DFT results

Crystal	Space group	System	Theory	Remark	DOS within ~0.2 eV of EF [states/eV per atom]
Hf2S	P63/mmc	+2.4% biaxial strain in the (10-10) plane	DFT (LDA)	doubtful	0.529